DFT results

tetragonal ordered Cd0.5Zn0.5O (space group P-4m2) | GW (G0W0 from r2SCAN) | VBM quasiparticle weight Z 0.69 | spectral weight of the quasiparticle peak at the CBM 0.77
GeVO4 (space group Cmmm) | GW (G0W0 from r2SCAN) | VBM quasiparticle weight Z 0.67 | spectral weight of the quasiparticle peak at the CBM 0.67
rhombohedral Cu3TaTeS3 (space group R3m) | GW (G0W0 from r2SCAN) | VBM quasiparticle weight Z 0.73 | spectral weight of the quasiparticle peak at the CBM 0.76
cubic BiRhS (space group P213) | GW (G0W0 from r2SCAN) | VBM quasiparticle weight Z 0.75 | spectral weight of the quasiparticle peak at the CBM 0.74